{"compound": "CaNiC2", "space_group": "Amm2", "method": "DFT (r2SCAN)", "threshold photon energy ħω_ib for interband absorption [eV]": 0.87, "percentage of solar radiation absorbed by an opaque slab [%]": 62, "visible light transmission (VLT) through a 10 nm film [%]": 34, "hyperbolic window width [eV]": 0.00, "mean imaginary part of the interband dielectric function from 800 to 2500 nm": 3.1}